DFT results

* AgYF4 in R-3m: SevenNet-l3i5 (machine-learned potential) cell volume (hexagonal axes, Z = 3) 279.2 Å³, volume per atom 15.51 Å³
* Ga2Au5Ca in Immm: DFT (r2SCAN) cell volume (Z = 2) 314.9 Å³
* ZnY2O4 in R3m: DFT-PBE cell volume (hexagonal axes) 309.9 Å³, number of formula units Z 3, volume per atom 14.76 Å³
* Ti2SnZrBa4O12 in Pmm2: SevenNet-0 (machine-learned potential) cell volume 287.5 Å³, number of atoms in the cell 20
* C5H6F6O2 in P1: r²SCAN+rVV10 cell volume 343.1 Å³, number of formula units Z 2, volume per atom 9.030 Å³
* CaCu2Se2 in P-3m1: DFT-PBEsol cell volume (5 atoms) 95.11 Å³, volume per atom 19.02 Å³
* PtW in Pmma: DFT (r2SCAN) cell volume 61.00 Å³, number of atoms in the cell 4
* TiCa6O8 in Fm-3m: DFT (r2SCAN) cell volume (60 atoms) 834.6 Å³
* Y8As3PS3 in R-3m: DFT (r2SCAN) cell volume (hexagonal axes) 1084 Å³, number of atoms in the cell 45
* In19Se18 in P-3m1: r²SCAN+rVV10 cell volume (37 atoms) 1171 Å³, volume per atom 31.65 Å³
* Al4Se3S in P3m1: DFT (LDA) cell volume 185.9 Å³, number of formula units Z 1, volume per atom 23.23 Å³
* VAg24Sb7S32 in Cm: r²SCANh cell volume 3067 Å³, number of atoms in the cell 128, volume per atom 23.96 Å³
* Ga2CuAgS2Te2 in C2: DFT-PBEsol cell volume (16 atoms) 377.6 Å³, volume per atom 23.60 Å³
* wurtzite cadmium sulphide: DFT (r2SCAN) cell volume (Z = 2) 101.6 Å³
* WSSe in R3m: GFN1-xTB (tight binding) cell volume (hexagonal axes, 9 atoms) 159.2 Å³
* W2ScAgO8 in C2/c: DFT (r2SCAN) cell volume (48 atoms) 590.9 Å³
* CaBaGe in Pnma: DFT-PBEsol cell volume 385.2 Å³, number of atoms in the cell 12, volume per atom 32.10 Å³
* Ga5H9 in I4mm: HSE06+D3 (remark: doubtful: two programs disagree under rev-vdW-DF2) cell volume (Z = 2) 486.1 Å³, volume per atom 17.36 Å³
* Al8Au in I4/mmm: MACE-MPA-0 (machine-learned potential) cell volume (Z = 2) 296.0 Å³, volume per atom 16.45 Å³
* Zr2SrBaO6 in Amm2: DFT-PBEsol cell volume 288.7 Å³, number of formula units Z 2
* RbKPdBr4 in Pmmm: DFT-PBEsol cell volume (Z = 1) 243.2 Å³
* C49-titanium disilicide: PET-OMat-S (machine-learned potential) cell volume 172.7 Å³, number of formula units Z 4, volume per atom 14.39 Å³
* PbCdS2 in P4/mmm: DFT (LDA) cell volume 88.84 Å³, number of formula units Z 1
* W3Mo3Rh2 in P-4m2: r²SCAN+SOC cell volume 122.0 Å³, number of atoms in the cell 8, volume per atom 15.25 Å³